First-principles data

compound	symmetry	case	functional	remark	result
ordered Ga0.5Al1.5O3	R-3	-	r²SCAN	-	isochoric specific heat at 298 K 0.665 J/(g K)
KMnS3Ti	P-1	-	r²SCAN	-	electrons per atom (filled shells, K 3p) 6.0; band centre from the valence band top (filled shells, K 3p) -14.48 eV; electrons per atom (filled shells, Mn 3d) 5.4; band centre from the valence band top (filled shells, Mn 3d) -2.98 eV; electrons per atom (filled shells, Ti 3d) 2.7; band centre from the valence band top (filled shells, Ti 3d) -2.60 eV
F6NaNpRb	P-31c	-	r²SCAN+U	-	sizes of spin moments (with spin-orbit coupling, Np) 2.45 μB; net spin moment (with spin-orbit coupling) 2.87 μB per formula unit
BaTiSi3O9(11-20) covered by Ta3N5(110)	-	-	r²SCAN+rVV10 with HSE06 band edges	-	valence offset (film less substrate) 2.42 eV; conduction offset (film less substrate) -0.41 eV
Ta3GaC2	P63/mmc	(10-10) surface	r²SCAN	-	adsorption energy of H by r2SCAN -0.249 eV
AgAsGeO5	C2/c	neutral point defect V(Ag), 32-atom host supercell	GGA-PBEsol	-	net spin moment of the cell 1 μB; largest spin moment on one atom 0.186 μB
BiCrNd3Tb3Te	P-6	-	GGA-PBEsol	4f moments left out	largest atomic moment 2.30 μB; magnetisation 0.00 T; size of the spin polarisation at Fermi level 0.00 %; lead of parallel spins over the best other order -29 meV per magnetic atom
Mg3Pt4Ti	Pmma	-	r²SCAN	-	interband ε2 (3 eV) 13; interband ε2 (5 eV) 7.3
AgCoIrNi	Pmm2	+1% strain along [010], no Poisson relaxation	HSE	-	density of states within about 0.2 eV of the Fermi level 0.334 states/eV per atom; spin polarisation near the Fermi level -16.46 %; largest spin moment on one atom 2.353 μB; energy relative to the unstrained cell 1.286 meV/atom; uniaxial stress, positive in tension 2.889 GPa
Cs2Li2S4Ti	P42/mcm	-	r²SCAN+rVV10	-	quadrupole coupling size (Li) 0.066 MHz; highest NQR line (Li) 0.035 MHz; field gradient Vzz (Ti) 0.56 ×10²¹ V/m²; field gradient's asymmetry (Ti) 0.00; quadrupole coupling size (Ti) 3.37 MHz; highest NQR line (Ti) 0.722 MHz
CsBiTeO6	P312	-	r²SCAN	-	electron density of states mass 0.65 m_e; effective density of conduction states at 300 K 1.3e+19 per cm³; distance to the next conduction band 2.84 eV; hole mass 8.2 m_e; hole density of states mass 9.5 m_e; effective density of valence states at 300 K 7.3e+20 per cm³
inverse trirutile Cr2O6W	-	-	r²SCAN+U	-	electron mass (in the ab plane) 1.2 m_e; electron mass (along c) 1.3 m_e